Computed values

crystal  symmetry  case  functional  electronic specific-heat coefficient γ [mJ/(mol K²)]  observed
intermetallic Al4Co  No. 12  -  PBEsol+DMFT  3.460  -
niobium carbide Nb2C  No. 164  under +1.2% shear between [1-100] and [11-20]  PBEsol+DMFT  2.910  unstrained Nb2C (orthorhombic): Sommerfeld coefficient = 0.84 mJ/(mol K²) (low-temperature specific heat)
Al4Co4Ir2NiPtTi4  No. 121  uniaxial strain ε = -2% along [001]  PBEsol+DMFT  60.78  -
Ag2Al2CoCuTi2  No. 115  using the Ti2Rh2CoCuAl2 cell parameters  PBEsol+DMFT  14.752  -
lanthanum molybdenum carbide La2Mo2C3  No. 12  +3% (100) biaxial strain  PBEsol+DMFT  4.914  -
intermetallic CuNi2Ag3Al2  No. 25  -  PBEsol+DMFT  11.416  -
(111)-oriented L12 Co3Pd surface  -  6.2 Å slab  PBEsol+DMFT  200.24  -
AlGaNi2Pd2Pt2  No. 47  SL with (m, n) = (1, 1)  PBEsol+DMFT  41.152  -